DFT results

Fe₈Pt in I4/mmm, Si in an interstitial position (Siᵢ) | r2SCAN meta-GGA | V(host + one Si atom) − V(host): 18.6 Å³ | change in the cell's net magnetic moment due to a single silicon interstitial: 0.05 μB